crystal & space group & theory & remark & magnetic moment [μB per formula unit] \\
\hline
SbOF & Pca21 & r2SCAN+D4 & - & 0.00 \\
Mg₃GeBr₃ & No. 221 & PBEsol & the magnetic order is undecided & 0.00 \\
Ta₂Co₂Li₂O₉ & No. 165 & PBE+U & - & 0.00 \\
Co2NiCu3Zn3Al3 & Cmm2 & r2SCAN & another spin order may be lower & 2.19 \\